Calculated properties

compound, symmetry, system, theory, remark, result, observed
TaW, Cmmm, interstitial B, DFT-r2SCAN, -, single-atom boron binding energy in the host -0.53 eV; ΔV_rel(B_i) 9.6 Å^3; net cell magnetic moment change ΔM for one added B atom 0.00 Bohr magnetons, -
tetragonal LiZn2InO4, I-42m, -, PET-MAD-S 1.6 (machine-learned potential), -, shear modulus (VRH average) 32.74 GPa; VRH Young's modulus 89.01 GPa; elastic stiffness c11 119.0 GPa; elastic stiffness c12 97.29 GPa; elastic stiffness c13 95.65 GPa; elastic stiffness c33 137.2 GPa, -
tetragonal Cd5S3Se2, I-4m2, -, DFT-PBEsol, -, lowest optical-branch frequency at the BZ center (negative for an imaginary mode) 35.47 cm-1, -
2H-NbTe2, -, -, r2SCAN+rVV10, -, principal component of the electric field gradient at the niobium site -7.58 ×10²¹ V/m²; (V_xx − V_yy)/V_zz at the Nb site 0.00; magnitude of e²qQ/h at the Nb site 58.7 MHz; max. NQR freq. (Nb) 9.78 MHz; principal component of the electric field gradient at the tellurium site -9.62 ×10²¹ V/m²; (V_xx − V_yy)/V_zz at the Te site 0.00, -
KHf2(AsO4)3, R-3c, -, DFT-r2SCAN, has imaginary modes, upper limit of the phonon spectrum 1027 cm-1; frequency of the highest longitudinal optical (LO) mode at the Γ point 1027 cm-1, -
Na3Rh(NO2)6, R-3m, electrons, r2SCAN+SOC, "The electrons are so heavy that they may hop rather than move in bands, which the calculation assumes", maximum power factor per unit relaxation time (PF/τ) at 300 K 11 ×10¹⁰ W/(m K² s); maximum power factor per unit relaxation time (PF/τ) at 600 K 9.0 ×10¹⁰ W/(m K² s); maximum power factor per unit relaxation time (PF/τ) at 900 K 7.9 ×10¹⁰ W/(m K² s), -
tetragonal Rb2CrCl4, I4/mmm, -, r2SCAN+U+rVV10, -, imaginary part of the interband dielectric function at 3 eV 0.06; imaginary part of the interband dielectric function at 5 eV 0.51, -
monoclinic Zn2MoO4(TeO3), P21, -, DFT-r2SCAN, signs depend on the cell's orientation, linear EO (Pockels) coefficient r32 3.00 pm/V; linear EO (Pockels) coefficient r43 1.59 pm/V; linear EO (Pockels) coefficient r52 1.56 pm/V; linear EO (Pockels) coefficient r41 1.29 pm/V; linear EO (Pockels) coefficient r12 1.16 pm/V; linear EO (Pockels) coefficient r63 0.75 pm/V, -
NiAl2, C2/m, "(100) surface, 12.8 Å film", DFT-PBEsol, doubtful, electronic density of states near the Fermi level (within about 0.2 eV) 0.549 states/eV per atom, -
Be2Mg3Se2Te3, R3m, -2% biaxial strain in the (0001) plane, DFT-HSE06, -, theoretical E_g^dir 2.123 eV; harmonic mean of the directional hole effective masses 0.453 m0; elastic strain energy 5.949 meV/atom; average in-plane stress (tensile positive) -1.888 GPa, -
hexagonal MgTi5Ga3, P63/mcm, -, DFT-r2SCAN, -, NN Ti–Ga separation 2.57 Å; closest Mg–Mg contact distance 2.74 Å; closest Ti–Ti contact distance 2.74 Å, -
monoclinic Ti5Nb2Mo2, C2/m, -, DFT-r2SCAN, -, spectral reflectance R(λ) at 450 nm 54 %; spectral reflectance R(λ) at 550 nm 55 %; spectral reflectance R(λ) at 633 nm 59 %; spectral reflectance R(λ) at 650 nm 60 %, -
BaLa2PtO5, P4/mbm, -, r2SCAN+rVV10, -, crystal density 8.18 g cm⁻³; energy relative to the most stable decomposition products -48 meV/atom; cohesion energy 6.41 eV/atom, -
Si (111) with a hexagonal Co (0001) overlayer, -, -, r2SCAN+rVV10 with HSE06 band edges, this method failed a lab check: a barrier's change between two metals on one substrate, φ_Bn 0.450 eV; φ_Bp 0.666 eV, "Co on Si: Schottky barrier for electrons 0.6 eV (n-type, electrodeposited Co, ideality factor 1.2, J-V thermionic emission)"
orthorhombic Cu2CdHfSe2Te2, Fmm2, -, DD-PBE0, -, theoretical E_g^dir 1.460 eV, -
triclinic NbP2S6, P1, -, r2SCAN+rVV10, -, upper limit of the phonon spectrum 616 cm-1; frequency of the highest longitudinal optical (LO) mode at the Γ point 614 cm-1; first moment of the normalized phonon density of states 271 cm-1; Debye temperature from the mean phonon frequency 519 K; largest phonon band gap 84 cm-1; ZPE 50.3 meV/atom, -